DFT results

Formula  Symmetry  Functional  Result
BiInO₃ (bismuth indate)  Pnma  r2SCAN  mean force-constant self-term for Bi 196 N/m; mean force-constant self-term for In 239 N/m; mean force-constant self-term for O 140 N/m
LiBC  P63/mmc  r2SCAN  mean force-constant self-term for Li 64 N/m; mean force-constant self-term for B 454 N/m; mean force-constant self-term for C 448 N/m
NiZnGeO₄  P4₁22  r²SCAN+U  mean force-constant self-term for Zn 169 N/m; mean force-constant self-term for Ni 242 N/m; mean force-constant self-term for Ge 427 N/m; mean force-constant self-term for O 249 N/m
In₈As₇P  F4̄3m  r²SCAN+rVV10  mean force-constant self-term for In 132 N/m; mean force-constant self-term for As 154 N/m; mean force-constant self-term for P 151 N/m